First-principles data

Se (C2/m) by PBE => conventional cell volume (6 atoms) 139.2 Å³, volume per atom 23.20 Å³
L12 LuPt3 (Pm-3m) by LDA => unit cell volume 63.64 Å³, number of formula units Z 1